formula, source, Sommerfeld coefficient [mJ/(mol K²)]
FePd3 (atomically ordered alloy), experimental, 32.68
Fe, experimental, 4.77
Mo, experimental, 1.85
"Nb0.8B2 (P6/mmm, polycrystal, AlB2 type, arc-melted, not annealed)", experimental, 2.699
"ZrNi2Ga (Fm-3m, Heusler, normal state, superconductivity suppressed by field)", experimental, 17.32
"Th (Fm-3m, fcc)", experimental, 4.69
"Ti (P63/mmc, α (hcp))", experimental, 3.45
"NdS (Fm-3m, NaCl type, separated from specific heat at medium temperatures)", experimental, 3.56
HfNi2Sn (Heusler), experimental, 6.36
YbAlB4 (α), experimental, 130.2
"SmTi2Al20 (Fd-3m, CeCr2Al20 type, heavy-fermion ordered state, below transition)", experimental, 150
"UBe13 (approximate, low temperature limit)", experimental, 1100
TiH1.85, experimental, 5.44
URu2Si2 (in the antiferromagnetically ordered state), experimental, 50
"NpFe4P12 (Im-3, filled skutterudite)", experimental, 10
Hg (solid), experimental, 1.81
"Nb3Au (Pm-3n, A15)", experimental, 22.84
Nb2SnC (MAX phase), experimental, 3.148
Tc, experimental, 4.3
Cd (hexagonal), experimental, 0.63
K (bcc), experimental, 2
"Ti0.2V0.8 (Im-3m, bcc)", experimental, 10.5
MnB2, experimental, 4.44
"UAl2 (spin fluctuation system, extrapolated to 0 K)", experimental, 141.9
Ti (hexagonal), experimental, 3.5
"UPt2Sn (P63/mmc, ZrPt2Al type, low-temperature C/T, lowest T or extrapolated to 0 K)", experimental, 17
"UNiGa (P-62m, ZrNiAl type, field-induced ferromagnetic state, above 1 T along c)", experimental, 48
"CeAl3 (low temperature, heavy fermion)", experimental, 1600
CeRu2Si2 (fct), experimental, 330
"UFe2Ge2 (I4/mmm, ThCr2Si2 type)", experimental, 24.4
"BaFe2As2 (as-grown, fit below 10 K)", experimental, 5.1
Nb0.055Mo0.301Re0.187Ru0.383Rh0.074 (hcp), experimental, 3.93